Computed values

Calculations on Ga2 Hf1 La1 Pd2 [P$\bar{3}$m1, trigonal] with r2SCAN yield a volume of the conventional unit cell of 121.2 Å³ and a number of atoms in the cell of 6.
With SCAN, we obtain for cubic PbVO$_3$ (remark: doubtful) a volume of the conventional unit cell of 57.65 Å³, a number of atoms in the cell of 5 and a volume per atom of 11.53 Å³.
With PET-OMat-S (machine-learned potential), we obtain for Pb6 S5 Se1 [C2/m, monoclinic] a unit cell volume (24 atoms) of 661.5 Å³ and a volume per atom of 27.56 Å³.
With r2SCAN, we obtain for Ge2 Ni4 Sc1 [P4$_2$/mnm, tetragonal] a unit cell volume of 184.7 Å³ and a number of atoms in the cell of 14.
Calculations on ordered In$_{0.5}$GaAl$_{0.5}$S$_3$ [Cm, monoclinic] with PET-MAD-S 1.6+D3(BJ) (machine-learned potential) yield a conventional cell volume of 410.3 Å³, a number of atoms in the cell of 20 and a volume per atom of 20.52 Å³.
With PBEsol, we obtain for Ge1 Si4 Sn3 [Cmm2, orthorhombic] a cell volume of 404.7 Å³ and a number of formula units Z of 2.
Calculations on Rh5Co [P-3m1] with r2SCAN (remark: doubtful) yield a cell volume V (Z = 1) of 80.23 Å³.
With PBE+U, we obtain for Ni3 O8 Ta2 [P$\bar{1}$, triclinic] a volume of the unit cell of 144.7 Å³, a number of formula units Z of 1 and a volume per atom of 11.13 Å³.
With r2SCAN, we obtain for H2 I2 Rb1 [P$\bar{4}$m2, tetragonal] a unit cell volume (Z = 2) of 308.4 Å³ and a volume per atom of 30.84 Å³.
With r2SCAN, we obtain for SrVO3F [Pm] a unit-cell volume of 180.7 Å³ and a number of formula units Z of 2.
Calculations on Hf6 Lu7 N14 Sc1 [R$\bar{3}$, rhombohedral] with PBEsol yield a unit cell volume (hexagonal axes, Z = 3) of 1011 Å³.
Calculations on Hf4NbOsBi2 [I4/mcm] with r2SCAN yield a unit cell volume of 687.7 Å³, a number of formula units Z of 4 and a volume per atom of 21.49 Å³.